MoAl (P4/nmm, No. 129)
functional: PET-OMAD-S (machine-learned potential)
volume of the unit cell: 60.00 Å³
number of atoms in the cell: 4

ZnO (P6_3/mmc, No. 194)
functional: PBEsol+D3(BJ)
volume of the conventional unit cell (Z = 2): 52.35 Å³

SrMg2SbBi (P3m1, No. 156)
functional: LDA
unit cell volume: 147.0 Å³
number of formula units Z: 1
volume per atom: 29.40 Å³

LuHBrI (P3m1, No. 156)
functional: r²SCAN+D3(BJ)
unit cell volume (Z = 4): 371.4 Å³